DFT results

With r2SCAN+rVV10, we obtain for PtPdSe4 (space group P2_1/c) a shortest distance from Pd to its first shell of neighbours of 2.444 Å and a longest distance from Pd to its first shell of neighbours of 2.456 Å.